First-principles data

CuMg2InSe4 (copper magnesium indium selenide) (Cm) by HSE06 + spin-orbit coupling -> relaxation-time-normalized electrical conductivity of the undoped crystal along its most conductive axis at 600 K 0.00038 ×10¹⁸ per Ω m s, relaxation-time-normalized electrical conductivity of the undoped crystal along its most conductive axis at 900 K 0.018 ×10¹⁸ per Ω m s, undoped σ/τ along the second-best conducting axis at 600 K 0.00030 ×10¹⁸ per Ω m s, undoped σ/τ along the second-best conducting axis at 900 K 0.015 ×10¹⁸ per Ω m s, lowest principal conductivity over scattering time at 600 K without doping 0.00017 ×10¹⁸ per Ω m s, lowest principal conductivity over scattering time at 900 K without doping 0.0080 ×10¹⁸ per Ω m s
As2S3 (C2/m) by r2SCAN + spin-orbit coupling (remark: The undoped crystal's own electrons and holes change the coefficient by 10 μV/K or more up to 10¹⁹ per cm³ at 900 K, and the second set's often at heavier doping and lower temperature too. Those values hang on the gap, and on giving electrons and holes the same relaxation time. r2SCAN usually makes a gap too narrow) -> relaxation-time-normalized electrical conductivity of the undoped crystal along its most conductive axis at 600 K 0.0033 ×10¹⁸ per Ω m s, relaxation-time-normalized electrical conductivity of the undoped crystal along its most conductive axis at 900 K 0.14 ×10¹⁸ per Ω m s, undoped σ/τ along the second-best conducting axis at 600 K 0.00050 ×10¹⁸ per Ω m s, undoped σ/τ along the second-best conducting axis at 900 K 0.020 ×10¹⁸ per Ω m s, lowest principal conductivity over scattering time at 600 K without doping 0.00033 ×10¹⁸ per Ω m s, lowest principal conductivity over scattering time at 900 K without doping 0.012 ×10¹⁸ per Ω m s
Sn2SeS3 (Cm) by r2SCAN + spin-orbit coupling (remark: The undoped crystal's own electrons and holes change the coefficient by 10 μV/K or more up to 10¹⁸ per cm³ at 900 K, and the second set's often at heavier doping and lower temperature too. Those values hang on the gap, and on giving electrons and holes the same relaxation time. r2SCAN usually makes a gap too narrow. HSE06 gives these bands a gap of 1.79 eV) -> electrical conductivity per relaxation time σ/τ of the undoped material at 900 K 0.0048 ×10¹⁸ per Ω m s
Zr3Pt4Sb4 (zirconium platinum antimonide) (I-42m) by HSE06 + spin-orbit coupling -> ratio of a-axis electrical conductivity to relaxation time at 900 K without doping 0.0023 ×10¹⁸ per Ω m s, σ_cc/τ at zero doping and T = 600 K 1.3e-05 ×10¹⁸ per Ω m s, σ_cc/τ at zero doping and T = 900 K 0.0022 ×10¹⁸ per Ω m s
CaAl2Ge2 (calcium aluminum germanide) (P-3m1) by HSE06 + spin-orbit coupling -> electrical conductivity per relaxation time σ/τ of the undoped material at 300 K 8.7 ×10¹⁸ per Ω m s, electrical conductivity per relaxation time σ/τ of the undoped material at 600 K 13 ×10¹⁸ per Ω m s, electrical conductivity per relaxation time σ/τ of the undoped material at 900 K 20 ×10¹⁸ per Ω m s
NaCdAs (sodium cadmium arsenide) (Pnma) by r2SCAN + spin-orbit coupling (remark: The undoped crystal's own electrons and holes change the coefficient by 10 μV/K or more up to 10¹⁹ per cm³ at 300 K, up to 10¹⁹ at 600 K and up to 10²⁰ at 900 K, and the second set's often at heavier doping and lower temperature too. Those values, of which some even have their sign reversed, hang on the gap, and on giving electrons and holes the same relaxation time. r2SCAN can close a real gap. HSE06 gives these bands a gap of 0.14 eV) -> σ_cc/τ at zero doping and T = 600 K 1.0 ×10¹⁸ per Ω m s, σ_cc/τ at zero doping and T = 900 K 2.2 ×10¹⁸ per Ω m s
MgGa2Te4 (magnesium gallium telluride) (I-4) by HSE06 + spin-orbit coupling -> ratio of a-axis electrical conductivity to relaxation time at 900 K without doping 4.7e-05 ×10¹⁸ per Ω m s, σ_cc/τ at zero doping and T = 900 K 4.6e-05 ×10¹⁸ per Ω m s
Sr3GeO (Pnma) by r2SCAN + spin-orbit coupling (remark: The undoped crystal's own electrons and holes change the coefficient by 10 μV/K or more up to 10¹⁸ per cm³ at 600 K and up to 10¹⁹ at 900 K, and the second set's often at heavier doping and lower temperature too. Those values hang on the gap, and on giving electrons and holes the same relaxation time. r2SCAN usually makes a gap too narrow. HSE06 gives these bands a gap of 0.70 eV) -> ratio of a-axis electrical conductivity to relaxation time at 600 K without doping 0.018 ×10¹⁸ per Ω m s, ratio of a-axis electrical conductivity to relaxation time at 900 K without doping 0.21 ×10¹⁸ per Ω m s, σ_bb/τ at zero doping and T = 300 K 4.8e-05 ×10¹⁸ per Ω m s, σ_bb/τ at zero doping and T = 600 K 0.023 ×10¹⁸ per Ω m s, σ_bb/τ at zero doping and T = 900 K 0.25 ×10¹⁸ per Ω m s